First-principles data

Crystal, Method, Remark, Result
zirconium carbide (100) (Fm-3m)/Bi2Al4O9(010) (Pbam) Schottky contact, r2SCAN+rVV10 with HSE06 band edges, this method failed a lab check: a barrier's change between two metals on one substrate, Φ_Bn 1.15 eV; Φ_Bp 2.71 eV
copper(100) (Fm-3m)/Ba5Sb4(100) (Cmce) Schottky contact, r2SCAN+rVV10 with HSE06 band edges, this method failed a lab check: a barrier's change between two metals on one substrate, Φ_Bn 0.200 eV; Φ_Bp 0.513 eV
amorphous Ga0.7Hf0.3O1.65 on Si3Ge, r2SCAN with hybrid band edges, a learned potential made the glass; this method failed its lab check, conduction band offset (Ga0.7Hf0.3O1.65 relative to Si3Ge) 0.221 eV; valence band offset (barrier for holes) 4.148 eV
P6/mmm ZrB2(0001) on P21 Te2O5(001), r2SCAN+rVV10 with HSE06 band edges, this method failed a lab check: a barrier's change between two metals on one substrate, Φ_Bn 1.16 eV; Φ_Bp 2.18 eV